1. Pd (111)/Pt$_{3}$Ge$_{2}$ (001): r2SCAN+rVV10 W$_{sep}$ 2.94 J m-2, shortest interatomic distance across the interface 2.32 Å, contact potential difference (CPD) 0.407 eV
2. Sr$_{3}$SiO (100)/orthorhombic perovskite BaTiO$_{3}$ (010): r2SCAN+rVV10 W$_{sep}$ 1.06 J m-2, shortest interatomic distance across the interface 2.46 Å
3. NdSb (100)/KN$_{3}$ (112): r2SCAN+rVV10 (remark: this method failed a lab check: work of separation) W$_{sep}$ 0.579 J m-2
4. Cr$_{3}$Si (100)/Li$_{2}$CN$_{2}$ (213): r2SCAN+rVV10 (remark: this method failed a lab check: work of separation) W$_{sep}$ 1.21 J m-2
5. Na (100)/LaMg (100): r2SCAN+rVV10 W$_{sep}$ 0.765 J m-2, shortest interatomic distance across the interface 3.24 Å, contact potential difference (CPD) -0.825 eV
6. Pnma PtGe(001) on Fm-3m TiN(100): r2SCAN+rVV10 W$_{sep}$ 1.27 J m-2, shortest interatomic distance across the interface 2.02 Å, contact potential difference (CPD) 1.97 eV
7. Cmcm ScGe(111) on I4/mcm Hf2Si(211), fit 3: r2SCAN+rVV10 W$_{sep}$ 2.79 J m-2, shortest interatomic distance across the interface 2.62 Å, contact potential difference (CPD) -0.0675 eV
8. ThRh$_{3}$ (100)/GaP (110): r2SCAN+rVV10 (remark: this method failed a lab check: work of separation) W$_{sep}$ 4.00 J m-2
9. Ti (0001) on RuO$_{2}$ (110): r2SCAN+rVV10 (remark: the interface didn't stay intact; this method failed its lab check) W$_{sep}$ 7.48 J m-2, interfacial work of adhesion (bounded above by 2γ of the metal) 4.81 J m-2, Young–Dupré contact angle 0 °
10. YNiBi (100)/orthorhombic perovskite BaTiO$_{3}$ (100): r2SCAN+rVV10 W$_{sep}$ 1.61 J m-2, shortest interatomic distance across the interface 1.79 Å, interfacial dipole -0.26 eV
11. Pnma LaInO3(100) on Fm-3m Ba2MgWO6(110): r2SCAN+rVV10 W$_{sep}$ 1.41 J m-2, shortest interatomic distance across the interface 2.33 Å, interfacial dipole -0.180 eV
12. t-ZrO$_{2}$ (001)/MgTe (11$\bar{2}$0): r2SCAN+rVV10 W$_{sep}$ 0.809 J m-2, shortest interatomic distance across the interface 1.95 Å, interfacial dipole -0.503 eV
13. Au (110)/Ba$_{3}$P$_{14}$ (10$\bar{1}$), fit 3: r2SCAN+rVV10 (remark: this method failed a lab check: work of separation) W$_{sep}$ 0.942 J m-2
14. t-ZrO$_{2}$ (001)/Sr$_{3}$V$_{2}$O$_{8}$ (01$\bar{1}$2): r2SCAN+rVV10 W$_{sep}$ 0.948 J m-2, shortest interatomic distance across the interface 2.09 Å, interfacial dipole 1.64 eV
15. Zn (0001)/Cu (111), fit 2: r2SCAN+rVV10 W$_{sep}$ 2.51 J m-2, shortest interatomic distance across the interface 2.60 Å, contact potential difference (CPD) -0.650 eV
16. KF (100)/GaP (100), fit 2: r2SCAN+rVV10 W$_{sep}$ 0.570 J m-2, shortest interatomic distance across the interface 2.06 Å, interfacial dipole -2.46 eV